DFT results

With r2SCAN+rVV10, we obtain for Ca$_{8}$(HTe)(OH)$_{15}$ (Cm) a volume of the unit cell (80 atoms) of 983.2 Å³.

With r²SCAN, we obtain for Ba3SnTe4 (Pmm2) a volume of the unit cell (8 atoms) of 335.6 Å³.

Calculations on TaNbRu$_{2}$ (P4/mmm) with GGA-PBE yield a volume of the unit cell of 64.28 Å³ and a number of atoms in the cell of 4.

With GGA-PBE, we obtain for NaSrBi (P$\bar{6}$2m) a volume of the unit cell of 307.6 Å³ and a number of atoms in the cell of 9.

Calculations on monoclinic ThC$_{2}$ with r2SCAN+rVV10 yield a volume of the unit cell (Z = 4) of 186.1 Å³ and a volume per atom of 15.51 Å³.

With r²SCAN, we obtain for Mg$_{3}$ZnC$_{4}$N$_{8}$ (R$\bar{3}$m) a volume of the unit cell (hexagonal axes) of 517.9 Å³ and a number of atoms in the cell of 48.

With PET-OMat-S (machine-learned potential), we obtain for L12 Ni$_{3}$Ge a volume of the unit cell (4 atoms) of 45.43 Å³.

Calculations on NbRhPtAg (I$\bar{4}$m2) with r2SCAN+SOC yield a volume of the unit cell of 124.8 Å³, a number of atoms in the cell of 8 and a volume per atom of 15.60 Å³.

With HSE06, we obtain for BaCu$_{2}$SnS$_{4}$ (Ama2) a volume of the unit cell (Z = 4) of 757.4 Å³.

With r²SCAN, we obtain for Nb4Mo3Cr (P4/mmm) a volume of the unit cell (Z = 1) of 130.2 Å³ and a volume per atom of 16.28 Å³.

With r²SCAN, we obtain for TiNbCN (P4/mmm) a volume of the unit cell of 41.66 Å³, a number of formula units Z of 1 and a volume per atom of 10.42 Å³.

Calculations on NaLiNb2O6 (R3) with r²SCAN yield a volume of the unit cell (hexagonal axes, 30 atoms) of 340.5 Å³.